HfO4Sr2 (space group P42/ncm), at T = 300 K; DFT-r2SCAN; median free path (heat carriers) 5.9 nm; median speed (heat carriers) 2.7 km/s; median lifetime (heat carriers) 2.9 ps